Calculated properties

r²SCAN run on RbH (space group P63/mmc) finished: CBM effective mass = 0.48 m_e
r2SCAN+rVV10 run on trigonal W3Se4Br4 (space group No. 156) finished: total magnetic moment per atom = 0.00 μB per atom